BaGa2O4 (No. 173) by HSE06 -> cell volume V (56 atoms) 883.7 Å³
K2PtC2 (No. 164) by r2SCAN+rVV10 -> cell volume (5 atoms) 116.1 Å³
Al4N3P (Cm) by r2SCAN+D3(BJ)-ATM -> unit-cell volume 199.9 Å³, number of formula units Z 2
Nb2Ti3Si4 (P21/c) by PBEsol -> cell volume (Z = 2) 267.0 Å³